Simulation summary

crystal & symmetry & method & result \\
\hline
tetragonal SrMgO$_2$ & No. 123 & DFT-r2SCAN & unit cell volume (Z = 1) 55.83 Å³; volume per atom 13.96 Å³ \\
orthorhombic Sc$_4$Ir$_3$Tl$_2$ & No. 65 & DFT-r2SCAN & unit cell volume 350.1 Å³; number of atoms in the cell 18 \\